Computed values

- Sr2Si3Ge [Pmm2]: r²SCAN+D3(BJ) volume of the conventional unit cell 141.2 Å³, number of formula units Z 1, volume per atom 23.53 Å³
- BeZn6HgTe8 [P-42m]: r²SCAN+rVV10 unit cell volume (Z = 1) 448.8 Å³
- Sc5BN6 [P3m1]: SevenNet-0 (machine-learned potential) unit cell volume (Z = 1) 160.9 Å³, volume per atom 13.41 Å³
- LiTcO4 [F-43m]: r2SCAN meta-GGA unit cell volume 595.2 Å³, number of formula units Z 4, volume per atom 24.80 Å³
- atokite (SnPd3): PET-OMat-S (machine-learned potential) volume of the unit cell (4 atoms) 65.90 Å³
- HgGd2Se4 [I-42d]: r2SCAN meta-GGA conventional cell volume (Z = 4) 806.4 Å³
- GeSi8C [R3m]: DFT (PBEsol) unit cell volume (hexagonal axes) 549.0 Å³, number of formula units Z 3
- CoC2N2S2 [C2/m]: SCAN+rVV10 cell volume 224.7 Å³, number of formula units Z 2
- AlInPt6 [P4/mmm]: DFT (PBEsol) unit cell volume 121.9 Å³, number of atoms in the cell 8, volume per atom 15.23 Å³
- PdBa2S3 [Immm]: r²SCAN+rVV10 unit cell volume 321.2 Å³, number of atoms in the cell 12
- ThCr2Si2-type Ni2BaAs2: rSCAN conventional cell volume (Z = 2) 200.3 Å³, volume per atom 20.03 Å³
- AlGaP2 [Pmc21]: DFT (PBE) cell volume V 167.0 Å³, number of atoms in the cell 8